Calculations on La3Au7Ge4 (space group C2/m) with DFT-r2SCAN yield a nearest neighbours (Au–Ge) of 2.58 Å, a nearest neighbours (La–Ge) of 3.17 Å and a nearest neighbours (La–Au) of 3.18 Å.
Calculations on Rb2ZrSe3 (space group Cmcm) with r2SCAN+rVV10 yield an energy above hull of 0.0 meV/atom, a cohesive energy of 4.21 eV/atom and a density of 4.07 g/cm³.